At the PET-MAD-S 1.6 (machine-learned potential) level, the Ba-Sr-Mg-Ag compound BaSrMg2Ag2 [Cmmm] shows a bulk modulus K of 30 GPa.
At the vdW-DF-cx level, the (101) surface plane of Zr-Ta-Al compound ZrTa2Al4 [I4/mmm] (12.6 Å film) shows a density of states N(E) averaged over approximately EF ± 0.2 eV of 0.572 states/eV per atom.
At the r2SCAN+rVV10 level, HfS2(0001) [P-3m1] covered by YAg(110) [Pm-3m] shows a d_min (film–substrate) of 2.63 angstrom and a dipole-induced potential shift at the interface of -1.80 eV.
At the optB88-vdW level, the (100) surface plane of Sc3SnO (scandium tin oxide) [P4/mbm] (9.2 Å film) shows a work function Φ of 2.0 eV.